* SnZrHf (space group No. 129): PBEsol wavenumber of the lowest-lying optical phonon at the Brillouin zone centre (negative if imaginary) 77.83 cm-1
* L12 TiIr3 (space group Pm-3m), -2% biaxial strain in the (111) plane: MACE-MPA-0 (machine-learned potential) wavenumber of the lowest-lying optical phonon at the Brillouin zone centre (negative if imaginary) 126.3 cm-1
* RbHgScF6 (space group P312), +2.4% uniaxial strain along [11-20]: PBEsol wavenumber of the lowest-lying optical phonon at the Brillouin zone centre (negative if imaginary) 49.57 cm-1, mean electronic dielectric constant ε_∞ 2.265, mean long-wavelength refractive index 1.505
* AuMg2Eu (space group No. 63): HSE06 wavenumber of the lowest-lying optical phonon at the Brillouin zone centre (negative if imaginary) 49.26 cm-1
* Ir3V (space group No. 221), pressure: 9 GPa: r2SCAN wavenumber of the lowest-lying optical phonon at the Brillouin zone centre (negative if imaginary) 128.6 cm-1
* ordered Zn0.5Cd0.25Hg0.25S0.75Se0.25 (space group No. 6), biaxially strained by -2.4% in the (001) plane: HSE06 wavenumber of the lowest-lying optical phonon at the Brillouin zone centre (negative if imaginary) 27.74 cm-1
* ZrHf2S3Se3 (space group No. 156), pressure: 2 GPa: r2SCAN+D3(BJ) wavenumber of the lowest-lying optical phonon at the Brillouin zone centre (negative if imaginary) 24.70 cm-1
* In3Pd2Cu (space group No. 164): HSE12s wavenumber of the lowest-lying optical phonon at the Brillouin zone centre (negative if imaginary) 62.17 cm-1
* AuMgSb (space group No. 216): PBEsol wavenumber of the lowest-lying optical phonon at the Brillouin zone centre (negative if imaginary) 123.4 cm-1, total EPC strength λ 0.178, electronic MFP λ_e (T = 300 K) 18.73 nm
* β1-AlCu3, biaxially strained by +2% in the (111) plane: PET-OMat-S (machine-learned potential) wavenumber of the lowest-lying optical phonon at the Brillouin zone centre (negative if imaginary) 136.1 cm-1
* Al2GaIn3As6 (space group No. 115): PBEsol wavenumber of the lowest-lying optical phonon at the Brillouin zone centre (negative if imaginary) 42.54 cm-1, orientation-averaged phonon thermal conductivity at 300 K 15.63 W/mK, 300 K lattice thermal conductivity (LTC) transverse to the c axis 17.72 W/mK, κ_L along the c axis at 300 K 11.46 W/mK, isotropic average of the lattice thermal conductivity tensor at 300 K in the absence of isotopic disorder 15.67 W/mK
* SnMo3Se8 (space group R-3): MACE-MPA-0 (machine-learned potential) wavenumber of the lowest-lying optical phonon at the Brillouin zone centre (negative if imaginary) 36.03 cm-1
* hcp Fe, strained +0.75% in shear between [0001] and [1-100]: PBEsol wavenumber of the lowest-lying optical phonon at the Brillouin zone centre (negative if imaginary) 247.8 cm-1
* Cr3N (space group No. 182), biaxially strained by -4.5% in the (0001) plane: HSE12s wavenumber of the lowest-lying optical phonon at the Brillouin zone centre (negative if imaginary) -70.86 cm-1
* Y2NBi (space group No. 129), biaxially strained by +1% in the (110) plane: r2SCAN wavenumber of the lowest-lying optical phonon at the Brillouin zone centre (negative if imaginary) 49.41 cm-1
* BaMgSb (space group I4/mmm): PET-OMat-S (machine-learned potential) wavenumber of the lowest-lying optical phonon at the Brillouin zone centre (negative if imaginary) 43.78 cm-1
* AlB2-type TaB2 (space group No. 191), (10-10) plane strained biaxially by +2.4%, remaining dimensions unchanged: PET-MAD-S 1.6 (machine-learned potential) wavenumber of the lowest-lying optical phonon at the Brillouin zone centre (negative if imaginary) 380.3 cm-1
* Pd2W (space group No. 71): HSEsol wavenumber of the lowest-lying optical phonon at the Brillouin zone centre (negative if imaginary) 124.1 cm-1
* BiAlGaSb (space group No. 9), strained +3% in shear between [001] and [010]: r2SCAN wavenumber of the lowest-lying optical phonon at the Brillouin zone centre (negative if imaginary) 48.26 cm-1
* L12 AlPt3, (110) plane strained biaxially by +1.6%, remaining dimensions unchanged: LDA wavenumber of the lowest-lying optical phonon at the Brillouin zone centre (negative if imaginary) 92.67 cm-1
* D022 Al3Ta (space group No. 139), biaxially strained by +2% in the (001) plane: MACE-MPA-0 (machine-learned potential) wavenumber of the lowest-lying optical phonon at the Brillouin zone centre (negative if imaginary) 164.5 cm-1
* tetradymite-type Sb2SeTe2, pressure: 3 GPa: PBEsol+D3(BJ)-ATM wavenumber of the lowest-lying optical phonon at the Brillouin zone centre (negative if imaginary) 59.55 cm-1
* Ni8Pt4Co (space group No. 12): MACE-MPA-0 (machine-learned potential) wavenumber of the lowest-lying optical phonon at the Brillouin zone centre (negative if imaginary) 62.51 cm-1
* Rb2TeO3 (space group P321), -1.5% biaxial strain in the (0001) plane: r2SCAN wavenumber of the lowest-lying optical phonon at the Brillouin zone centre (negative if imaginary) 62.26 cm-1